Compound & Space group & Method & Result \\
\hline
Ti₃Nb₂Ga₂ & R3̄m & r2SCAN & unscreened Drude plasma frequency ħω_p 2.86 eV; minimum unscreened plasma energy over polarizations 2.65 eV; lowest-energy plasmon 17.85 eV; αs (opaque sample) 42 %; luminous transmittance T_lum for a 10 nm thin film 18 %; width of the hyperbolic region 0.00 eV \\
Y₂IrGa₆ & C2/m & r2SCAN & unscreened Drude plasma frequency ħω_p 3.55 eV; minimum unscreened plasma energy over polarizations 3.31 eV; lowest-energy plasmon 14.60 eV; αs (opaque sample) 43 %; luminous transmittance T_lum for a 10 nm thin film 22 %; width of the hyperbolic region 0.00 eV \\
La₃Au₉In₂ & Immm & r2SCAN & unscreened Drude plasma frequency ħω_p 3.62 eV; minimum unscreened plasma energy over polarizations 3.36 eV; lowest-energy plasmon 11.35 eV; plasmonic quality factor −ε1/ε2 at 633 nm 0.61; αs (opaque sample) 36 %; luminous transmittance T_lum for a 10 nm thin film 32 % \\
Y₂CoGa₈ & P4/mmm & r2SCAN & unscreened Drude plasma frequency ħω_p 5.10 eV; minimum unscreened plasma energy over polarizations 3.25 eV; lowest-energy plasmon 14.62 eV; plasmonic quality factor −ε1/ε2 at 633 nm 0.17; αs (opaque sample) 35 %; luminous transmittance T_lum for a 10 nm thin film 15 % \\
Ba₆PdAg₅ & Cmmm & r2SCAN & unscreened Drude plasma frequency ħω_p 4.18 eV; minimum unscreened plasma energy over polarizations 3.95 eV; lowest-energy plasmon 1.36 eV; width of the transparent region above the plasmon frequency 0.00 eV; αs (opaque sample) 50 %; luminous transmittance T_lum for a 10 nm thin film 33 % \\
NbGe & Cmcm & r2SCAN & unscreened Drude plasma frequency ħω_p 2.78 eV; minimum unscreened plasma energy over polarizations 2.05 eV; lowest-energy plasmon 19.45 eV; αs (opaque sample) 47 %; luminous transmittance T_lum for a 10 nm thin film 21 %; width of the hyperbolic region 0.00 eV \\
IrPtZn6 & Fmmm & r2SCAN & unscreened Drude plasma frequency ħω_p 6.28 eV; minimum unscreened plasma energy over polarizations 5.24 eV; lowest-energy plasmon 14.75 eV; plasmonic quality factor −ε1/ε2 at 633 nm 0.71; αs (opaque sample) 31 %; luminous transmittance T_lum for a 10 nm thin film 28 % \\
Nb₄MoSn₂Si & I4/mcm & r2SCAN & unscreened Drude plasma frequency ħω_p 2.98 eV; minimum unscreened plasma energy over polarizations 2.67 eV; lowest-energy plasmon 19.43 eV; αs (opaque sample) 41 %; luminous transmittance T_lum for a 10 nm thin film 20 %; width of the hyperbolic region 0.00 eV \\
LaAu5Si2 & Immm & r2SCAN & unscreened Drude plasma frequency ħω_p 4.76 eV; minimum unscreened plasma energy over polarizations 4.54 eV; lowest-energy plasmon 12.03 eV; plasmonic quality factor −ε1/ε2 at 633 nm 0.18; αs (opaque sample) 43 %; luminous transmittance T_lum for a 10 nm thin film 31 % \\
Mg5Tl2 & Ibam & r2SCAN & unscreened Drude plasma frequency ħω_p 5.15 eV; minimum unscreened plasma energy over polarizations 4.89 eV; lowest-energy plasmon 10.99 eV; plasmonic quality factor −ε1/ε2 at 633 nm 0.89; αs (opaque sample) 26 %; luminous transmittance T_lum for a 10 nm thin film 13 % \\
BaAgO₂ & Cmcm & r2SCAN & unscreened Drude plasma frequency ħω_p 3.19 eV; minimum unscreened plasma energy over polarizations 0.24 eV; lowest-energy plasmon 2.64 eV; interband transition threshold 2.94 eV; width of the transparent region above the plasmon frequency 0.30 eV; αs (opaque sample) 63 % \\
LiLuCu₂As₂ & P3̄m1 & r2SCAN & unscreened Drude plasma frequency ħω_p 1.51 eV; lowest-energy plasmon 16.89 eV; αs (opaque sample) 54 %; luminous transmittance T_lum for a 10 nm thin film 27 %; width of the hyperbolic region 0.00 eV; absorptive part ε2 of the interband dielectric function averaged from 800 to 2500 nm 10 \\
Y₂Au₄Ga₃Ge & P4̄m2 & r2SCAN & unscreened Drude plasma frequency ħω_p 5.57 eV; minimum unscreened plasma energy over polarizations 5.19 eV; lowest-energy plasmon 13.60 eV; plasmonic quality factor −ε1/ε2 at 633 nm 0.46; αs (opaque sample) 37 %; luminous transmittance T_lum for a 10 nm thin film 31 % \\
Tb2CdGe2 & P4/mbm & r2SCAN & unscreened Drude plasma frequency ħω_p 2.94 eV; minimum unscreened plasma energy over polarizations 2.71 eV; lowest-energy plasmon 14.75 eV; αs (opaque sample) 51 %; luminous transmittance T_lum for a 10 nm thin film 21 %; width of the hyperbolic region 0.00 eV \\
RbLuCuSe₃ & Cmcm & r2SCAN+rVV10 & unscreened Drude plasma frequency ħω_p 1.94 eV; minimum unscreened plasma energy over polarizations 0.99 eV; lowest-energy plasmon 13.06 eV; αs (opaque sample) 74 %; luminous transmittance T_lum for a 10 nm thin film 85 %; width of the hyperbolic region 0.21 eV \\
Mo2Rh6Pt & Fmmm & r2SCAN & unscreened Drude plasma frequency ħω_p 4.84 eV; minimum unscreened plasma energy over polarizations 3.91 eV; lowest-energy plasmon 9.62 eV; plasmonic quality factor −ε1/ε2 at 633 nm 0.39; αs (opaque sample) 25 %; luminous transmittance T_lum for a 10 nm thin film 8 % \\
SrRhGa₆ & P4/mmm & r2SCAN & unscreened Drude plasma frequency ħω_p 5.37 eV; minimum unscreened plasma energy over polarizations 4.01 eV; lowest-energy plasmon 13.90 eV; plasmonic quality factor −ε1/ε2 at 633 nm 0.45; αs (opaque sample) 35 %; luminous transmittance T_lum for a 10 nm thin film 27 % \\
La₃YIr₈ & R3m & r2SCAN & unscreened Drude plasma frequency ħω_p 2.43 eV; lowest-energy plasmon 12.69 eV; plasmonic quality factor −ε1/ε2 at 633 nm 0.56; αs (opaque sample) 35 %; luminous transmittance T_lum for a 10 nm thin film 18 %; width of the hyperbolic region 0.00 eV \\
BaCu₈As₄ & I4/m & r2SCAN & unscreened Drude plasma frequency ħω_p 3.29 eV; minimum unscreened plasma energy over polarizations 2.47 eV; αs (opaque sample) 53 %; luminous transmittance T_lum for a 10 nm thin film 29 %; absorptive part ε2 of the interband dielectric function averaged from 800 to 2500 nm 14 \\
Mg₁₄AgAl & P4/mmm & r2SCAN & unscreened Drude plasma frequency ħω_p 6.63 eV; minimum unscreened plasma energy over polarizations 6.46 eV; lowest-energy plasmon 11.09 eV; plasmonic quality factor −ε1/ε2 at 633 nm 3.1; αs (opaque sample) 11 %; luminous transmittance T_lum for a 10 nm thin film 23 % \\
LaMg2Ag4 & I4/mmm & r2SCAN & unscreened Drude plasma frequency ħω_p 4.88 eV; minimum unscreened plasma energy over polarizations 4.72 eV; lowest-energy plasmon 9.61 eV; plasmonic quality factor −ε1/ε2 at 633 nm 0.67; αs (opaque sample) 33 %; luminous transmittance T_lum for a 10 nm thin film 29 % \\
Mg2Rh3Al5 & C2/c & r2SCAN & unscreened Drude plasma frequency ħω_p 3.18 eV; minimum unscreened plasma energy over polarizations 2.62 eV; lowest-energy plasmon 17.53 eV; plasmonic quality factor −ε1/ε2 at 633 nm 0.12; αs (opaque sample) 41 %; luminous transmittance T_lum for a 10 nm thin film 28 % \\
Nb2Ni9Au & P4/mmm & r2SCAN & unscreened Drude plasma frequency ħω_p 2.74 eV; minimum unscreened plasma energy over polarizations 1.73 eV; lowest-energy plasmon 14.74 eV; plasmonic quality factor −ε1/ε2 at 633 nm 0.12; αs (opaque sample) 34 %; luminous transmittance T_lum for a 10 nm thin film 12 % \\
RhPt3B2 & C2/m & r2SCAN & unscreened Drude plasma frequency ħω_p 5.61 eV; minimum unscreened plasma energy over polarizations 5.12 eV; lowest-energy plasmon 21.26 eV; plasmonic quality factor −ε1/ε2 at 633 nm 0.05; αs (opaque sample) 41 %; luminous transmittance T_lum for a 10 nm thin film 28 % \\
Ir & R-3m & r2SCAN & unscreened Drude plasma frequency ħω_p 9.43 eV; minimum unscreened plasma energy over polarizations 7.57 eV; lowest-energy plasmon 13.56 eV; plasmonic quality factor −ε1/ε2 at 633 nm 0.41; αs (opaque sample) 24 %; luminous transmittance T_lum for a 10 nm thin film 10 % \\
Nb₈Mo & I4/mmm & r2SCAN & unscreened Drude plasma frequency ħω_p 7.34 eV; minimum unscreened plasma energy over polarizations 6.88 eV; lowest-energy plasmon 10.75 eV; plasmonic quality factor −ε1/ε2 at 633 nm 0.11; αs (opaque sample) 31 %; luminous transmittance T_lum for a 10 nm thin film 19 % \\
CaCu₄Ga₈ & I4/mmm & r2SCAN & unscreened Drude plasma frequency ħω_p 5.52 eV; minimum unscreened plasma energy over polarizations 5.45 eV; lowest-energy plasmon 14.44 eV; plasmonic quality factor −ε1/ε2 at 633 nm 0.70; αs (opaque sample) 26 %; luminous transmittance T_lum for a 10 nm thin film 12 % \\
Nb₃PdC & Cmcm & r2SCAN & unscreened Drude plasma frequency ħω_p 3.27 eV; minimum unscreened plasma energy over polarizations 2.85 eV; lowest-energy plasmon 16.34 eV; αs (opaque sample) 40 %; luminous transmittance T_lum for a 10 nm thin film 18 %; width of the hyperbolic region 0.00 eV \\
Ti₃VGe₂C₂ & P3m1 & r2SCAN & unscreened Drude plasma frequency ħω_p 4.28 eV; minimum unscreened plasma energy over polarizations 3.22 eV; lowest-energy plasmon 18.48 eV; αs (opaque sample) 46 %; luminous transmittance T_lum for a 10 nm thin film 25 %; width of the hyperbolic region 0.00 eV \\
Ir₂Zn₂B & Cmcm & r2SCAN & unscreened Drude plasma frequency ħω_p 3.44 eV; minimum unscreened plasma energy over polarizations 1.73 eV; lowest-energy plasmon 21.94 eV; αs (opaque sample) 49 %; luminous transmittance T_lum for a 10 nm thin film 28 %; width of the hyperbolic region 0.00 eV \\
La7Al & Fm-3m & r2SCAN & unscreened Drude plasma frequency ħω_p 3.14 eV; lowest-energy plasmon 10.12 eV; plasmonic quality factor −ε1/ε2 at 633 nm 0.73; αs (opaque sample) 24 %; luminous transmittance T_lum for a 10 nm thin film 18 %; absorptive part ε2 of the interband dielectric function averaged from 800 to 2500 nm 76 \\
Y₂MgSe & R3̄m & r2SCAN+rVV10 & unscreened Drude plasma frequency ħω_p 3.25 eV; lowest-energy plasmon 12.70 eV; αs (opaque sample) 49 %; luminous transmittance T_lum for a 10 nm thin film 32 %; width of the hyperbolic region 0.00 eV; absorptive part ε2 of the interband dielectric function averaged from 800 to 2500 nm 23 \\